First-principles data

AgS8Ti4 (space group No. 166) / DFT (r2SCAN) / bulk modulus K 45 GPa
GeMnSr (space group No. 129) / DFT (r2SCAN) / bulk modulus K 47 GPa
AgO12P3Zr2 (space group No. 167) / r²SCAN+rVV10 / bulk modulus K 120 GPa
AgGeInSe4 (space group No. 82) / r²SCAN+rVV10 / bulk modulus K 37 GPa
CsKZn2Sb2 (space group P-3m1) / DFT-PBEsol / bulk modulus K 27 GPa
defect chalcopyrite Ga2S4Zn / DFT (r2SCAN) / bulk modulus K 51 GPa
Ta2Nb4C5 (space group C2/m) / DFT (r2SCAN) / bulk modulus K 258 GPa
AsSiTa (space group No. 129) / DFT (r2SCAN) / bulk modulus K 169 GPa
As5N2Sr12 (space group No. 12) / r²SCAN+rVV10 / bulk modulus K 37 GPa
CoNiSi4 (space group No. 123) / DFT (r2SCAN) / bulk modulus K 189 GPa
Ba2CaCu2O8Tl2 (space group No. 139) / DFT (r2SCAN) / bulk modulus K 94 GPa; vs measured: bulk modulus 120 GPa (adiabatic)
Nb2Co8NiAl (space group P3m1) / SevenNet-0 (machine-learned potential) / bulk modulus K 177 GPa